VHf2TaC4(11-20) surface (space group R-3m, no. 166), 7.9 Å film by DFT (r2SCAN) => work function φ 3.71 eV
Zr3GeN2(10-12) surface (space group P6_3/mmc, no. 194) by DFT (r2SCAN) => work function φ 3.55 eV